Within Boltzmann equation in r²SCAN+rVV10, with Bi's mass set to 74.9, bismuth indium selenide (BiInSe₃) (space group R3m) (temperature: 300, grain: 20, mass of: Bi, mass: 74.9) is found to have a share of the lattice thermal conductivity that is tunnelling between modes at 300 K by the Boltzmann equation in r2SCAN, with one element's mass changed of 12.13 %, a share of the heat-carrying phonons' scattering that is by four-phonon collisions at 300 K by the Boltzmann equation in r2SCAN, with one element's mass changed of 13.0 %, a free path beyond which half of the heat is carried at 300 K by the Boltzmann equation in r2SCAN, with one element's mass changed of 12.2 nm, a lattice thermal conductivity along a at 300 K by the Boltzmann equation in r2SCAN, with one element's mass changed of 1.35 W/(m K), a lattice thermal conductivity along b at 300 K by the Boltzmann equation in r2SCAN, with one element's mass changed of 1.35 W/(m K) and a lattice thermal conductivity along c at 300 K by the Boltzmann equation in r2SCAN, with one element's mass changed of 0.54 W/(m K).
Within Boltzmann equation in r²SCAN, with Al's mass set to 65.4, AlZn₂O₂N (space group Cmc2₁) (temperature: 300, grain: 20, mass of: Al, mass: 65.4) is found to have a share of the lattice thermal conductivity that is tunnelling between modes at 300 K by the Boltzmann equation in r2SCAN, with one element's mass changed of 1.00 %, a share of the heat-carrying phonons' scattering that is by four-phonon collisions at 300 K by the Boltzmann equation in r2SCAN, with one element's mass changed of 7.0 %, a free path beyond which half of the heat is carried at 300 K by the Boltzmann equation in r2SCAN, with one element's mass changed of 211.1 nm, a lattice thermal conductivity along a at 300 K by the Boltzmann equation in r2SCAN, with one element's mass changed of 27.63 W/(m K), a lattice thermal conductivity along b at 300 K by the Boltzmann equation in r2SCAN, with one element's mass changed of 31.52 W/(m K) and a lattice thermal conductivity along c at 300 K by the Boltzmann equation in r2SCAN, with one element's mass changed of 33.25 W/(m K).